First-principles data

| Crystal | Symmetry | Case | Functional | Result |
|---|---|---|---|---|
| Mn2Ni | Pnma | - | r2SCAN+rVV10 | shear modulus 74 GPa; Young's modulus 185 GPa |
| La2Sb0.5Bi0.5 | I4/mmm, tetragonal | statistically disordered mixed crystal | r2SCAN+rVV10 | mean nearest neighbour distances (La–Sb) 3.39 Å; mean nearest neighbour distances (La–Bi) 3.42 Å |
| triclinic InSr2S4 | P-1, triclinic | - | r2SCAN+rVV10 | nearest neighbours (S–S) 2.11 Å; nearest neighbours (In–S) 2.39 Å; nearest neighbours (Sr–S) 2.92 Å |
| tetragonal Al3Ga4InBa2 | P-4m2, tetragonal | - | r2SCAN | resistivity times mean free path along worst axis 65.8 ×10⁻¹⁶ Ω m² |